K2Li2CeO4 (space group C2/m)
functional: r2SCAN
unit-cell volume (Z = 2): 258.5 Å³
volume per atom: 14.36 Å³

Cu$_2$LuSe$_2$I (space group No. 166)
functional: HSE06
unit-cell volume (hexagonal axes): 462.6 Å³
number of atoms in the cell: 18

ilmenite NiTiO3 (space group R-3)
functional: revPBE+D3
remark: D3 may have made this false
unit-cell volume (hexagonal axes): 301.8 Å³
number of atoms in the cell: 30

TbLiS$_2$ (space group No. 166)
functional: r2SCAN
unit-cell volume (hexagonal axes): 247.2 Å³
number of formula units Z: 3